Computed values

Crystal & Space group & Case & Functional & avg. 1NN radial relaxation around the defect (+ outward, − inward) [Å] & Maximum atomic displacement in the host lattice [Å] \\
\hline
antifluorite Li2S & Fm-3m & neutral S vacancy, 48-atom cell & PBEsol & 0.005 & 0.006 \\
Co2RuTa & I4/mmm & V_Ta⁰ center, 32-atom simulation cell & r²SCAN & -0.090 & 0.138 \\
BiAg6Mg & P-6m2 & V_Ag⁰ center (site 1 of 2), 24-atom simulation cell & r²SCAN & -0.022 & 0.312 \\
SnPt4Se10 & P-3m1 & neutral Se vacancy (site 4 of 5), 45-atom cell & r²SCAN+D3(BJ) & -0.015 & 0.108 \\
CaAg6Al6 & C2/m & neutral Ag vacancy (site 2 of 3), 26-atom cell & r²SCAN & -0.022 & 0.080 \\
RhIr3La2Ge4 & P-4m2 & Ir_Ge⁰ center (site 3 of 3), 30-atom simulation cell & r²SCAN & 0.013 & 0.139 \\
Pd7Y & Fm-3m & V_Pd⁰ center (next to 10 Pd and 2 Y), 32-atom simulation cell & r²SCAN & -0.041 & 0.197 \\
AlIn2Sc2N5 & R-3m & V_Sc⁰ center, 40-atom simulation cell & r²SCAN & 0.124 & 0.155 \\
Pt5ZnAs & P4/mmm & neutral Zn-on-As antisite, 28-atom cell & r²SCAN & 0.010 & 0.014 \\
La2Pt3AuSi4 & P-4m2 & neutral Pt-on-Si antisite (site 1 of 3), 30-atom cell & r²SCAN & 0.185 & 0.189 \\
Ti6Ir5 & Cmmm & neutral Ir vacancy (site 1 of 3), 33-atom cell & r²SCAN & -0.076 & 0.128 \\
YNi5B2 & Immm & neutral B vacancy, 32-atom cell & r²SCAN & 0.013 & 0.139 \\